DFT results

| crystal | space group | theory | result |
|---|---|---|---|
| rock-salt RbBr | Fm-3m, cubic | MACE-MPA-0 (a learned potential that was trained on PBE), at its own relaxed structure and not DFT's | unit-cell volume 343.1 Å³; number of formula units Z 4; volume per atom 42.89 Å³ |
| PdGe₂₃N₃₂ | R-3m, rhombohedral | r²SCANh | unit cell volume (hexagonal axes, 168 atoms) 1651 Å³ |
| magnesium rhenium nitride (MgReN₃) | Fmmm, orthorhombic | r²SCAN | cell volume 788.8 Å³; number of atoms in the cell 40 |
| Cs2RuCl6 | Fm-3m | r²SCAN | volume of the conventional unit cell (36 atoms) 1089 Å³ |
| TaSn2S5Se | P3m1 | r²SCAN+D3(BJ) | volume of the unit cell (9 atoms) 200.2 Å³ |
| CuGeSbTeSe₂ | R3m, rhombohedral | HSE06 | unit cell volume (hexagonal axes) 448.7 Å³; number of atoms in the cell 18 |
| sodium gallium chromium oxide (NaGaCr₂O₈) | C2/m, monoclinic | r²SCAN | volume of the unit cell 315.0 Å³; number of formula units Z 2 |
| PdIn intermetallic | P6/mmm, hexagonal | r²SCAN | conventional cell volume (Z = 3) 121.9 Å³ |
| Rh2O3 | Pbca | r²SCAN | unit cell volume 414.8 Å³; number of atoms in the cell 40 |
| L21 ZrPd₂In | - | revTPSS | unit cell volume 280.3 Å³; number of formula units Z 4; volume per atom 17.52 Å³ |
| ThIn intermetallic | P2₁3, cubic | PBEsol | unit cell volume (8 atoms) 229.4 Å³; volume per atom 28.67 Å³ |
| HfMg₂ intermetallic | Fd-3m, cubic | MACE-MPA-0 (machine-learned potential) | unit-cell volume 515.4 Å³; number of atoms in the cell 24; volume per atom 21.48 Å³ |
| TlHF₂ | R-3m, rhombohedral | PET-MAD-S 1.6 (machine-learned potential) | volume of the unit cell (hexagonal axes, 12 atoms) 232.2 Å³ |
| WMoC2 | Pmm2 | r²SCAN | cell volume (4 atoms) 41.52 Å³ |
| NaBC₄O₈ | I-42m, tetragonal | r²SCAN | volume of the conventional unit cell (28 atoms) 329.0 Å³; volume per atom 11.75 Å³ |
| NiSi | Pmmn | PET-OMat-S (machine-learned potential) | cell volume V (Z = 2) 46.26 Å³ |